Computed values

r²SCAN+rVV10 predicts that CaCoOS [Cmc2_1] has a total magnetic moment per atom of 0.00 μ_B/atom.
r²SCAN+D3(BJ)-ATM predicts that BaV2F6 [P-31m] (remark: not the ground state) has a total magnetic moment per atom of 0.67 μ_B/atom.
r²SCAN+U gives CuAuCrO5 [Cmmm] (remark: the magnetic order is undecided) a total magnetic moment per atom of 0.29 μ_B/atom.
r²SCAN+rVV10 predicts that Ba2CrTaSe6 [C2/m] has a total magnetic moment per atom of 0.00 μ_B/atom.
DFT (r2SCAN) predicts that Sc6Cu2Ga [Immm] has a total magnetic moment per atom of 0.04 μ_B/atom.
DFT (r2SCAN) gives MnAu14Ga [Amm2] a total magnetic moment per atom of 0.00 μ_B/atom.
r²SCAN+U gives AgPdCrO4 [Imma] a total magnetic moment per atom of 0.00 μ_B/atom.
r²SCANh predicts that CaZrTa2O6 [Pmmm] has a total magnetic moment per atom of 0.00 μ_B/atom.
r²SCAN+D4 gives NbTeSeI2 [P-1] a total magnetic moment per atom of 0.00 μ_B/atom.
DFT (r2SCAN) predicts that Hf2VAl [P4/mmm] has a total magnetic moment per atom of 0.46 μ_B/atom.
DFT (r2SCAN) gives La2Rh4AsP3 [P-4m2] a total magnetic moment per atom of 0.00 μ_B/atom.
DFT (r2SCAN) gives NbAl6 [R-3] a total magnetic moment per atom of 0.00 μ_B/atom.